{"compound": "ZrHf4Sc4", "space_group": "#12", "method": "DFT (r2SCAN)", "free-carrier plasma frequency [eV]": 2.52, "rms Fermi velocity ⟨v_F²⟩^(1/2) [×10⁵ m/s]": 2.50, "figure of merit ρ0λ [×10⁻¹⁶ Ω m²]": 20.3, "min. plasma freq. [eV]": 1.59, "maximum plasma frequency [eV]": 3.34, "ρ0λ along the best axis [×10⁻¹⁶ Ω m²]": 11.7}